crystal; space group; method; result
Cu3Au-type MnPt₃; -; PBEsol; "unit-cell volume 58.05 Å³; number of formula units Z 1; volume per atom 14.51 Å³"
BiRhO2S; P4mm; MACE-MPA-0 (machine-learned potential); "unit cell volume 82.38 Å³; number of atoms in the cell 5"
hexagonal ZrO; -; MACE-MPA-0 (machine-learned potential); volume of the unit cell (6 atoms) 78.85 Å³
Na₂CoH₂F₈; C2/m, monoclinic; r²SCAN+U; unit-cell volume (26 atoms) 275.1 Å³
C14 CaMg₂; -; PET-OMat-S (machine-learned potential); volume of the unit cell (12 atoms) 338.6 Å³
SrZrN₂; R-3m, rhombohedral; r2SCAN; "volume of the conventional unit cell (hexagonal axes) 174.8 Å³; number of atoms in the cell 12"
Zn₂V₄O₉; P-1, triclinic; r²SCAN+U; unit-cell volume (30 atoms) 302.1 Å³
CsYHgS₃; Cmcm, orthorhombic; vdW-DF-cx; conventional cell volume (Z = 4) 660.3 Å³
Cs₅TeCl₄; I4/m, tetragonal; r²SCAN+rVV10; unit-cell volume (40 atoms) 1464 Å³
Cs₅YBi₄Te₁₀; C2/m, monoclinic; r²SCAN+rVV10; "unit-cell volume (Z = 2) 1606 Å³; volume per atom 40.16 Å³"
Hf₃ZrS₂Se₆; Pm, monoclinic; rVV10; "volume of the conventional unit cell 302.0 Å³; number of formula units Z 1"
MoPt; Pm-3m, cubic; r2SCAN; "unit cell volume 31.56 Å³; number of atoms in the cell 2; volume per atom 15.78 Å³"
MoRhPt2Al4; P4mm; SOGGA11; "conventional cell volume (Z = 1) 115.1 Å³; volume per atom 14.39 Å³"
TiWCN; I4₁md, tetragonal; PET-OMat-S (machine-learned potential); unit cell volume (16 atoms) 163.4 Å³
SnSi₄C₅; P3m1, trigonal; PBEsol; "volume of the unit cell 114.1 Å³; number of atoms in the cell 10"
InAl₃N₃Sb; Pm, monoclinic; PBEsol; cell volume (Z = 1) 128.5 Å³
Sr₂MgZn; Cmmm, orthorhombic; PET-MAD-S 1.6 (machine-learned potential); "volume of the unit cell 263.5 Å³; number of formula units Z 2"
Al₅P₂Sb₂As; P1, triclinic; r2SCAN; "conventional cell volume 242.3 Å³; number of formula units Z 1"
MgCdSTe; Pmm2; r2SCAN; "unit-cell volume 115.2 Å³; number of formula units Z 1; volume per atom 28.81 Å³"
HfZrSbP; P-6m2, hexagonal; PET-MAD-S 1.6 (machine-learned potential); "volume of the conventional unit cell 167.4 Å³; number of formula units Z 2"
Na₂TiCl₆; P-31m, trigonal; r²SCAN+rVV10; "unit cell volume 209.5 Å³; number of atoms in the cell 9; volume per atom 23.28 Å³"
γ-Sn₃N₄; -; PBEsol; "cell volume (56 atoms) 739.8 Å³; volume per atom 13.21 Å³"
Cu; -; rSCAN; "cell volume V 46.14 Å³; number of atoms in the cell 4; volume per atom 11.54 Å³"
RbNbO₃; R3m, rhombohedral; r²SCAN+rVV10; unit-cell volume (hexagonal axes, 15 atoms) 202.5 Å³